Simulation summary

## tetragonal Cu1 Dy1 Sb2 in P4/nmm, No. 129
r2SCAN results
absorption of a small sphere in water (400 to 700 nm): 13 μm²/μm³
absorption of a small sphere in water (700 to 1350 nm): 6.0 μm²/μm³

## tetragonal Co2 Fe1 Mn1 in P4/mmm, No. 123
PBEsol results
current weighted mean free path at 300 K: 19 nm
currents spin polarisation towards the majority: 45 %

## rhombohedral Dy1 H1 I2 in R3m, No. 160
r2SCAN+rVV10 results
remark: 4f levels left out
energy above hull: 0.0 meV/atom
density: 6.59 g/cm³
formation energy with spin-orbit coupling: -1.385 eV/atom

## MnSnO3 in R3c, at 600 K
r2SCAN+U results
frequency below which heat is carried (50%): 65 cm-1
frequency below which heat is carried (90%): 191 cm-1

## monoclinic Br4 Cs1 Nb1 O1 in C2, No. 5
r2SCAN+rVV10 results
distance to the next valence band: 0.05 eV

## CrSbO5 in C2/c
r2SCAN+U and HSE06 results
highest polar longitudinal frequency: 973 cm-1

## rhombohedral MnZrF6 (manganese hexafluorozirconate) in R-3, No. 148
r2SCAN+U results
elastic constant (C11): 26.6 GPa
elastic constant (C12): -17.8 GPa
elastic constant (C13): 7.9 GPa
elastic constant (C33): 44.0 GPa
elastic constant (C44): 23.2 GPa
elastic constant (C14): -12.5 GPa

## tetragonal Ni1 Pt6 Ru1 in P4/mmm, No. 123, constrained to the RuIr6Ni lattice
HSE06 results
remark: doubtful
largest spin moment on one atom: 2.245 μB

## D022 TaNi3, Ta 4f core level, reference: tantalum, in space group 229
r2SCAN results
binding energy from the Fermi level: 22.92 eV
binding energy shift: 1.32 eV
initial state part of the shift: 1.16 eV
screening part of the shift: 0.15 eV

## orthorhombic Cd2 Np1 O8 Pa1 in Cmmm, No. 65
r2SCAN results
calculated band gap: 1.0 eV

## tetragonal Ag4 Au1 Te5 in I4/m, No. 87
r2SCAN+rVV10 results
volume: 24 Å³ per atom

## monoclinic Hg2 Li1 O2 Se2 Tl1 in C2, No. 5
r2SCAN results
lowest optical phonon at the zone centre (negative if imaginary): 37.12 cm⁻¹

## SrScPt2Cu in I-4m2
r2SCAN results
reflectance (450 nm): 41 %
reflectance (550 nm): 44 %
reflectance (633 nm): 48 %
reflectance (650 nm): 50 %

## La2Co4Ge3As in Amm2
r2SCAN results
lowest optical phonon at the zone centre (negative if imaginary): 95.33 cm⁻¹

## rhombohedral Co1 F6 Pd1 in R-3, No. 148
r2SCAN+U results
Curie temperature: 19 K
mean field temperature: 22 K
Curie Weiss temperature: 22 K
magnon bandwidth: 6.5 meV
spin wave stiffness: 27 meV Å²
exchange stiffness: 0.33 pJ/m

## rhombohedral Co1 Mg1 Ni3 O8 in R-3m, No. 166, (11-20) biaxial strain, ε = -3%
r2SCAN results
volume: 10 Å³ per atom

## tetragonal Al3 Mn4 Si1 in P4/mmm, No. 123
LDA results
remark: doubtful: it includes the strain energy of another functional's geometry
formation energy: -0.3 eV per atom

## rhombohedral ordered In0.6Al0.4P in R3m, No. 160, (11-20) biaxial strain, ε = -3%
optPBE-vdW results
electron effective mass: 0.41 electron masses

## cubic double perovskite lead scandium tantalate
r2SCAN results
volume: 13 Å³ per atom

## tetragonal Al1 Au2 In1 Li2 Sc2 in P-4m2, No. 115
r2SCAN results
field gradient Vzz (Li): 0.022 ×10²¹ V/m²
field gradient's asymmetry (Li): 0.66
quadrupole coupling size (Li): 0.021 MHz
highest NQR line (Li): 0.011 MHz
field gradient Vzz (In): 0.25 ×10²¹ V/m²
field gradient's asymmetry (In): 0.00

## monoclinic As1 Ca2 Sb1 Zn1 in P21/m, No. 11
r2SCAN+rVV10 results
mean on site force constant (Ca): 64 N/m
mean on site force constant (Zn): 97 N/m
mean on site force constant (Sb): 88 N/m
mean on site force constant (As): 128 N/m

## orthorhombic Ni4 Sc2 Zn3 in Cmce, No. 64
r2SCAN results
interband ε2 (0.5 eV): 107
interband ε2 (0.75 eV): 76
interband ε2 (1 eV): 44
interband ε2 (1.25 eV): 33
interband ε2 (1.5 eV): 29
interband ε2 (2 eV): 19

## Zr2Ni2Ga in P4/mbm
r2SCAN results
plasma frequency: 3.61 eV
rms Fermi velocity: 3.76 ×10⁵ m/s
resistivity times mean free path: 15.3 ×10⁻¹⁶ Ω m²
lowest plasma frequency: 2.50 eV
highest plasma frequency: 5.15 eV
resistivity times mean free path along best axis: 8.20 ×10⁻¹⁶ Ω m²

## monoclinic ordered Ba0.5Ca0.5Sb2 in Pm, No. 6
r2SCAN+rVV10 results
electrons per atom (filled shells, Ba 5p): 6.0
band centre from the Fermi level (filled shells, Ba 5p): -14.10 eV
electrons per atom (filled shells, Sb 5s): 1.8
band centre from the Fermi level (filled shells, Sb 5s): -9.54 eV
electrons per atom (filled shells, Sb 5p): 3.8
band centre from the Fermi level (filled shells, Sb 5p): -2.92 eV